Ru(11-20) contact to ML BiOBr by r2SCAN+rVV10 → unrelaxed work of separation 0.816 J/m², spacing 2.35 Å, work function of the contact 4.43 eV, change of vacuum level on adding the sheet -0.0784 eV
Au(111) contact to ML PbI2 by r2SCAN+rVV10 → unrelaxed work of separation 0.395 J/m², spacing 3.08 Å, work function of the contact 5.19 eV, change of vacuum level on adding the sheet -0.789 eV